Computed values

With HSEsol, we obtain for rhombohedral Ni1 O2 Sr1 (R-3) a conventional cell volume (hexagonal axes) of 1100 Å³ and a number of formula units Z of 18. Calculations on trigonal Mo1 S2 Te2 Ti1 (P3m1) with PBE+D3(BJ) yield a cell volume V of 126.8 Å³ and a number of formula units Z of 1.